First-principles data

| crystal | symmetry | case | functional | remark | highest-frequency Γ mode without LO–TO splitting [cm^-1] |
|---|---|---|---|---|---|
| TaNi3 | Pm-3m | - | r2SCAN | without LO-TO splitting | 243 |
| MgFePt2 | P4/mmm | +1% biaxial strain in the (001) plane | EAM (force field) | doubtful: it relaxed to a cell whose proportions differ from the given one's by over 8%; without LO-TO splitting | 259 |
| Mg$_{2}$CdO$_{3}$ | P-3m1, #164 | - | PBEsol | without LO-TO splitting | 579 |
| Sn$_{5}$Se$_{4}$Te | Immm, #71 | - | r2SCAN | without LO-TO splitting | 147 |
| Ga$_{3}$Al$_{2}$AsSb$_{4}$ | R3m, #160 | - | r2SCAN | without LO-TO splitting | 332 |
| InGeTe$_{2}$ | R-3m, #166 | +3% biaxial strain in (0001), no Poisson relaxation | HSE06 | without LO-TO splitting | 137 |
| RbTlO$_{2}$ | R3m, #160 | - | PET-OMAD-S (machine-learned potential) | without LO-TO splitting | 411 |
| CdGa4P4Se | R3m | - | PET-OMAD-S (machine-learned potential) | without LO-TO splitting | 361 |
| K$_{2}$O (potassium oxide) | R-3m, #166 | - | SevenNet-0 (machine-learned potential) | without LO-TO splitting | 253 |
| Zn$_{6}$STe$_{5}$ | C222, #21 | - | r2SCAN | without LO-TO splitting | 272 |
| Hf$_{2}$ZnN | P6$_{3}$/mmc, #194 | at 6 gigapascals | HSE06 | without LO-TO splitting | 582 |
| HRhS2 | Pmn21 | +2% biaxial strain in the (010) plane, other dimensions held | HSE06+D3 | without LO-TO splitting | 2674 |